{"compound": "rhombohedral iron(III) fluoride", "system": "absolute temperature 300 K", "method": "r²SCAN+U", "median phonon mean free path for heat conduction [nm]": 11, "median v_g of heat-carrying phonons [km s⁻¹]": 3.0, "median τ_ph (heat carriers) [ps]": 3.9}
{"compound": "NiO4Rb4", "space_group": "C2/m", "system": "neutral Ni monovacancy, supercell of 36 atoms", "method": "DFT-PBEsol", "remark": "doubtful", "mean density of states in a window of roughly ±0.4 eV centred on E_F [states/eV per atom]": 0.620, "spin polarization near the Fermi level [%]": -31.49, "net spin magnetic moment per cell [Bohr magnetons]": 5.245}
{"compound": "BBaFO3Zn", "space_group": "P-6", "system": "Zn 2p level, reference: zinc, in space group 194", "method": "DFT (r2SCAN)", "BE relative to the VBM [eV]": 1019.91, "ΔBE [eV]": -1.89, "initial-state core-level shift [eV]": -4.47, "screening contribution to the core-level shift [eV]": 2.59}
{"compound": "Ba2F10Mg3", "space_group": "C2/m", "system": "H interstitial", "method": "r²SCAN with HSE06 band edges", "trap level E_t − E_v (+/−) [eV]": 6.20, "trap depth E_c − E_t (+/−) [eV]": 3.28}
{"compound": "Ba4F2O3", "space_group": "C2/m", "method": "r²SCAN shifted to the HSE06 gap", "long-wavelength limit of the optical refractive index n_∞": 1.73, "electronic dielectric constant": 3.00, "real part of the complex refractive index at 589 nm": 1.76, "birefringence Δn at long wavelengths": 0.016, "Δn(589 nm)": 0.014, "Abbe value": 33}
{"compound": "Bi2Ge4Se7", "space_group": "Cm", "method": "r²SCAN+D4, at 0 K, by one route", "spontaneous polarisation [μC cm⁻²]": 44.4}
{"compound": "Co3Ge8Y4", "space_group": "Pmm2", "method": "DFT (r2SCAN)", "C44 [GPa]": 49.5, "C55 [GPa]": 57.6, "C66 [GPa]": 45.6}
{"compound": "WO3", "space_group": "P21/c", "system": "H on O's site, site 4e at 0.04 0.54 0.28, in the growth that favours it most", "method": "r²SCAN with HSE06 band edges", "remark": "further charges may be stable", "ΔE_f(q = 0) with the Fermi energy at the VBM [eV]": 2.35}